Simulation summary

When Y₂S₃ in Ia3̄ is calculated with r2SCAN+rVV10, the elastic constant (C11) is 103 GPa, the elastic constant (C12) is 53.2 GPa and the elastic constant (C44) is 29.6 GPa. When Mg2Pd2Si in C2/c is calculated with r²SCAN, the elastic constant (C46) is 16.2 GPa. We ran r²SCAN on CoFeRh₄S₈ in F4̄3m and found that its elastic constant (C11) is 170 GPa, its elastic constant (C12) is 73.4 GPa and its elastic constant (C44) is 48.1 GPa. When NbRuTe in R3̄m is calculated with r2SCAN+rVV10, the elastic constant (C11) is 182 GPa, the elastic constant (C12) is 59.6 GPa, the elastic constant (C13) is 27.4 GPa, the elastic constant (C33) is 46.5 GPa, the elastic constant (C44) is 11.9 GPa and the elastic constant (C14) is 5.4 GPa. We ran r2SCAN+rVV10 and r2SCAN on AgInAl₄Se₈ in C2 and found that its elastic constant (C44) is 30.5 GPa, its elastic constant (C55) is 15.7 GPa, its elastic constant (C66) is 31.4 GPa, its elastic constant (C15) is 1.2 GPa, its elastic constant (C25) is 0.2 GPa and its elastic constant (C35) is -1.0 GPa. When C₂H₃CuN₄ in P2₁/c is calculated with r2SCAN+rVV10, the elastic constant (C11) is 27.5 GPa, the elastic constant (C12) is 21.2 GPa, the elastic constant (C13) is 15.8 GPa, the elastic constant (C22) is 103 GPa, the elastic constant (C23) is 60.6 GPa and the elastic constant (C33) is 107 GPa. We ran r²SCAN on Ca₃Be₆(B₃O₁₀)(BO₃)₂F in P6₃/m and found that its elastic constant (C11) is 323 GPa, its elastic constant (C12) is 97.1 GPa, its elastic constant (C13) is 65.6 GPa, its elastic constant (C33) is 291 GPa and its elastic constant (C44) is 62.3 GPa. We ran r²SCAN on CrPd₂Pt₅ in I4/mmm and found that its elastic constant (C11) is 310 GPa, its elastic constant (C12) is 199 GPa, its elastic constant (C13) is 189 GPa, its elastic constant (C33) is 300 GPa, its elastic constant (C44) is 85.7 GPa and its elastic constant (C66) is 98.3 GPa.